First-principles data

orthorhombic As₂SO₆ (P2₁2₁2), Sn_{As} by r²SCAN+rVV10 with HSE06 band edges -> zero phonon line (electron capture at charge 0) 3.93 eV, relaxation energy (electron capture at charge 0) 1.26 eV, mean phonon energy (electron capture at charge 0) 63 meV, classical barrier to nonradiative capture (electron capture at charge 0) 1.42 eV, emission peak if radiative (electron capture at charge 0) 2.67 eV, emission width at 300 K (electron capture at charge 0) 0.73 eV
monoclinic Tl₂UCl₆ (C2/m) by r²SCAN+U -> nearest neighbours (U–Cl) 2.61 Å, nearest neighbours (Tl–Cl) 3.25 Å
rhombohedral Ru₆Pt(0001) surface (R3̄m), 15.4 Å slab by HSE12s -> calculated band gap 0.00 eV
MgIr3Al2 (Cmmm) by r2SCAN -> states at the Fermi level per eV per atom of its element (Ir 5d) 0.19, states at the Fermi level per eV per atom of its element (Al 3p) 0.10